First-principles data

When La3IrGa (C2/m) is calculated with r2SCAN, the magnetic moment is 0.00 μB per atom. When SrLaCuSe3 (strontium lanthanum copper selenide) (Pnma) is calculated with r²SCAN+rVV10, the distance to the next valence band is 0.00 eV. We ran r2SCAN on CaBe2N2 (calcium beryllium nitride) (I4/mcm) and found that its mean linear thermal expansion (100 K) is 5.3 ppm/K, its mean linear thermal expansion (200 K) is 9.0 ppm/K, its mean linear thermal expansion (300 K) is 10.6 ppm/K, its mean linear thermal expansion (400 K) is 11.6 ppm/K, its mean linear thermal expansion (500 K) is 12.3 ppm/K and its mean linear thermal expansion (700 K) is 13.0 ppm/K. We ran r²SCAN with HSE06's shift on amorphous Si59Al41 oxynitride with 38% N (remark: a learned potential made the glass) and found that its calculated Tauc gap is 5.335 eV and its refractive index at 633 nm is 1.776. When MgCu2-type cerium dialuminide is calculated with PBE0, the magnetic moment is 0.45 μB per atom. When CaAgZn10 intermetallic (Pmmm) is calculated with r2SCAN, the resistivity times mean free path along worst axis is 15.8 ×10⁻¹⁶ Ω m². When BeCd6S7 (beryllium cadmium sulfide) (R3) is calculated with r2SCAN, the bulk modulus is 65 GPa. When Gd5Mg3 intermetallic (P4/mmm) is calculated with r2SCAN, the electrons outside the atoms per formula unit is 0.06. We ran HSE06 on Sr2RhZn intermetallic (Amm2) and found that its calculated band gap is 0.00 eV. We ran r2SCAN on SrNi2As4 (Fddd) and found that its shear modulus is 22 GPa and its Young's modulus is 59 GPa. We ran HSE06+D3(BJ) on ZrSSe (P63mc) (remark: without LO-TO splitting) and found that its highest zone-center phonon is 345 cm⁻¹. We ran r2SCAN on Eu3Ag2 (P4/mbm) and found that its states at the Fermi level per eV per atom of its element (Eu 5d) is 0.90, its states at the Fermi level per eV per atom of its element (Eu 4f) is 0.18 and its states at the Fermi level per eV per atom of its element (Ag 4d) is 0.032.